Calculated properties

When HfTa3O6 (R-3) is calculated with DFT-r2SCAN, the orientationally averaged coefficient of linear thermal expansion αL at 300 K from fully quasiharmonic r²SCAN calculations is 3.4 10⁻⁶/K, the degree of cancellation of the positive thermal expansivity contribution by negative-γ phonon modes at T = 300 K (r2SCAN meta-GGA) is 10 % and the r2SCAN-calculated κph/CLTE at T = 300 K is 3.82 MW/m.

When Er2O2(SO4) (C2/c) is calculated with DFT-r2SCAN, the orientationally averaged coefficient of linear thermal expansion αL at 300 K from fully quasiharmonic r²SCAN calculations is 11.1 10⁻⁶/K, the degree of cancellation of the positive thermal expansivity contribution by negative-γ phonon modes at T = 300 K (r2SCAN meta-GGA) is 0.00 % and the mean linear CTE mismatch with 17 × 10⁻⁶/K at 300 K (r2SCAN) is 6.6 10⁻⁶/K.

We ran r2SCAN+rVV10 on cubic NiS₂ (No. 227) and found that its orientationally averaged coefficient of linear thermal expansion αL at 300 K from fully quasiharmonic r²SCAN calculations is 4.8 10⁻⁶/K and its proportion of the positive part of the thermal expansion coefficient α at 300 K cancelled by phonons with Grüneisen parameter γ < 0, from r2SCAN with van der Waals corrections is 1 %.